DFT results

Task: estimate the r2SCAN+rVV10 result for glassy InMgZnGaOx (In:Mg:Zn:Ga = 34:30:25:11) (remark: a learned potential made the glass).
Answer: vibrational entropy S_vib at 300 K 2.50 k_B per atom and E_ZPE 63.5 meV/atom

Task: estimate the r2SCAN+rVV10 result for amorphous Ge30Sb13As12Te45 (remark: a learned potential made the glass).
Answer: vibrational entropy S_vib at 300 K 5.46 k_B per atom and E_ZPE 21.4 meV/atom

Q: What does r2SCAN+rVV10 give for glassy TaZrOx (Ta:Zr = 54:46) (remark: a learned potential made the glass)?
A: The vibrational entropy S_vib at 300 K is 2.33 k_B per atom and the E_ZPE is 70.6 meV/atom.

Q: What does r2SCAN+rVV10 give for amorphous Sn47In44W9 oxide (remark: a learned potential made the glass)?
A: The vibrational entropy S_vib at 300 K is 2.51 k_B per atom and the E_ZPE is 66.3 meV/atom.